formula; space group; system; functional; hole mobility along the highest-mobility axis (full matrix elements) [cm2/V·s]; in-plane hole mobility (ab plane of a tetragonal, trigonal or hexagonal crystal) [cm2/V·s]; c-axis hole mobility (tetragonal, trigonal or hexagonal crystal) [cm2/V·s]; hole mobility weighted by the density-of-states effective mass to the power 3/2 [cm2/V·s]; hole transport lifetime τtr [fs]; acoustic scattering fraction of the p-type resistivity ρac/ρ (nearest 5%) [%]
NaH; P63/mmc, no. 194; carriers: holes; PBEsol, with HSE06's band energies; 29; 3; 29; 210; 10; 60